Simulation summary

* tetragonal CsCdIBr₂ (space group No. 123): r2SCAN+rVV10 unit cell volume 179.5 Å³, number of formula units Z 1
* Y3NbO7 (space group C2221): r²SCAN unit cell volume 585.6 Å³, number of atoms in the cell 44
* NbTe4 (space group P4/ncc): r2SCAN+rVV10 unit cell volume (60 atoms) 1780 Å³
* cubic BaCd (space group No. 221): MACE-MPA-0 (machine-learned potential) unit cell volume (2 atoms) 76.60 Å³, volume per atom 38.30 Å³
* monoclinic CaBe(CO₃)₂ (space group No. 5): HSE unit cell volume 276.2 Å³, number of atoms in the cell 20
* hexagonal cesium palladium(IV) bromide (Cs₂PdBr₆) (space group No. 186): HSEsol unit cell volume 595.1 Å³, number of atoms in the cell 18, volume per atom 33.06 Å³
* δ-TiCu: HSE unit cell volume (2 atoms) 28.59 Å³
* Rb2HgSiTe4 (space group C2): r2SCAN+rVV10 unit cell volume 610.7 Å³, number of atoms in the cell 16